Calculated properties

HSE06 gives (VO)2F4·3H2O in C2/c a theoretical direct gap Eg^dir of 4.56 eV.